First-principles data

## ideal beta-cristobalite GeO2 (Fd-3m)
PBEsol results
volume of the unit cell (Z = 8): 502.3 Å³

## Hg2SSe (P-4m2)
optPBE-vdW results
volume of the unit cell (4 atoms): 117.3 Å³

## intermetallic Y2RuFe3 (P6_3/mmc)
r2SCAN results
remark: doubtful
conventional cell volume (12 atoms): 205.6 Å³
volume per atom: 17.13 Å³

## intermetallic PtNi7 (Fm-3m)
PBEsol results
unit cell volume (Z = 4): 354.8 Å³

## orthorhombic NiGe (Pnma)
PBE results
conventional cell volume: 109.9 Å³
number of formula units Z: 4
volume per atom: 13.74 Å³

## intermetallic TaAl (P6_3/mmc)
r2SCAN results
unit cell volume: 68.22 Å³
number of atoms in the cell: 4

## intermetallic ScAgGa (P-6m2)
r2SCAN results
volume of the unit cell: 55.27 Å³
number of atoms in the cell: 3

## intermetallic IrPb2 (Fm-3m)
HSE06 results
cell volume (Z = 4): 288.0 Å³